Computed values

Task: estimate the r2SCAN+rVV10 result for K2IF (space group P4/nmm).
Answer: electron band mass 0.41 m₀

Q: What does r2SCAN+rVV10 give for Ba2 Ca2 P2 Se1 (space group No. 139)?
A: The electron band mass is 0.38 m₀.

Task: estimate the DFT-PBEsol result for Cd3 S1 Se1 Te4 Zn3 (space group No. 1) (superlattice period 2 + 2) (remark: doubtful: the gap is so narrow that the bands may be inverted).
Answer: electron band mass 0.06 m₀

Q: What does TASK give for Ge2 O6 Ti1 (space group No. 162)?
A: The electron band mass is 1.57 m₀.

Task: estimate the vdW-DF2 result for Ag2 Br6 Hf1 (space group No. 162) (remark: doubtful).
Answer: electron band mass 0.56 m₀

Task: estimate the DFT-r2SCAN result for Ba3ZnNp2O9 (space group P-3m1).
Answer: electron band mass 4.10 m₀

Q: What does DFT-r2SCAN give for CaCuO2 (space group P21/m)?
A: The electron band mass is 2.30 m₀.

Q: What does DFT-r2SCAN give for O9 Pb3 Ti1 Zr2 (space group No. 8)?
A: The electron band mass is 1.70 m₀.

Q: What does r2SCAN+rVV10 give for KGeSe3 (space group P-1)?
A: The electron band mass is 0.63 m₀.

Task: estimate the r2SCAN+rVV10 result for Bi2 Br7 Cs1 (space group No. 2).
Answer: electron band mass 1.60 m₀

Q: What does DFT-r2SCAN give for B2 Li3 O6 Y1 (space group No. 14)?
A: The electron band mass is 0.67 m₀.

Q: What does TASK give for Br1 I1 Li4 O1 (space group No. 107)?
A: The electron band mass is 1.07 m₀.